[r²SCAN] tetragonal AlPO4 (No. 84): magnetic moment per formula unit = 0.00 μB
[optB86b-vdW] tetragonal GaSbO4 (No. 113): net magnetic moment = 0.00 μB per formula unit